Formula	Symmetry	Theory	Remark	Result
BiAsTe3	P21/m	r2SCAN+rVV10	-	net moment 0.00 μB per formula unit
C4H12CuN2O6	C2/c, No. 15	AM05+SOC	other calculations of this phase find no net moment	magnetic moment 0.98 μB per formula unit
Al2VTe4	R-3m	r2SCAN+rVV10	-	magnetic moment 0.00 μB per formula unit
Rb2AgBiBr6	Fm-3m, No. 225	r2SCAN	-	total magnetic moment per formula unit 0.00 μB